GaLuO$_3$ (#10) was studied in HSE06, where its calculated VBM–CBM gap equals 3.38 eV. C16H17N3O3 (P-1) was studied in HSE06, where its calculated VBM–CBM gap equals 4.53 eV. Within HSE06, Cs2HfCl4F2 (C2/m) is found to have a calculated VBM–CBM gap of 5.71 eV. Within r2SCAN+U, MnSnGeO$_5$ (#15) is found to have a calculated VBM–CBM gap of 2.28 eV. Na2SnSe3 (P21/c) was studied in HSE06, where its calculated VBM–CBM gap equals 2.30 eV. Within HSE06, CaGe2O5 (Pbam) is found to have a calculated VBM–CBM gap of 4.89 eV. La2Fe2O3S2 (I4/mmm) was studied in GW (G0W0@r2SCAN), where its calculated VBM–CBM gap equals 1.32 eV. Within HSE06, Ca$_2$SiTe$_4$ (#62) is found to have a calculated VBM–CBM gap of 2.16 eV. WMo$_3$Te$_4$Se$_4$ (#156) was studied in HSE06, where its calculated VBM–CBM gap equals 0.76 eV. TlAsF$_6$ (#148) was studied in DD-RSH-CAM with spin-orbit coupling, where its calculated VBM–CBM gap equals 8.14 eV. Within PBEsol, SrMgYTaO6 (F-43m) is found to have a calculated VBM–CBM gap of 3.16 eV. C7H9NO2Se (P1) was studied in HSEsol, where its calculated VBM–CBM gap equals 5.16 eV.